{"compound": "tetragonal AgCu2S4Si", "space_group": "I-42m, no. 121", "method": "HSE06 hybrid DFT", "computed Eg (one spin channel) [eV]": 3.20}
{"compound": "orthorhombic Eu2Ge", "space_group": "Pnma, no. 62", "method": "HSE06 hybrid DFT", "computed Eg (one spin channel) [eV]": 0.67}
{"compound": "tetragonal O7RhSr3Ti", "space_group": "I4mm, no. 107", "method": "HSE06 hybrid DFT", "computed Eg (one spin channel) [eV]": 0.92}
{"compound": "orthorhombic CsMnS3U", "space_group": "Cmcm, no. 63", "method": "HSE06 hybrid DFT", "computed Eg (one spin channel) [eV]": 3.50}
{"compound": "rhombohedral EuIr2O12Sr7", "space_group": "R32, no. 155", "method": "HSE06 hybrid DFT", "computed Eg (one spin channel) [eV]": 1.70}
{"compound": "Dy6SbO12", "space_group": "R-3", "method": "HSE06 hybrid DFT", "remark": "4f levels left out", "computed Eg (one spin channel) [eV]": 5.73}
{"compound": "Ba3InHf2O9", "space_group": "P-3m1", "method": "HSE06 hybrid DFT", "computed Eg (one spin channel) [eV]": 6.42}
{"compound": "BiO2", "space_group": "R3m", "method": "HSE06 hybrid DFT", "computed Eg (one spin channel) [eV]": 1.86}